[r²SCAN] La2Mn2AlGe3 (I-4m2): unit cell volume (32 atoms) = 678.4 Å³
[r²SCAN] Ca2Ni5Sb3 (Cmc21): volume of the conventional unit cell (40 atoms) = 716.0 Å³